Computed values

* P42/mnm MoO2(001) on P21/c LaVO4(001): r2SCAN+rVV10 shortest nearest-neighbour distance across the interface 1.76 angstrom, potential step due to the interface dipole 0.62 eV
* tetragonal NbAs(001) on a tetragonal NbPd<sub>3</sub>(001) substrate: r2SCAN+rVV10 shortest nearest-neighbour distance across the interface 2.51 angstrom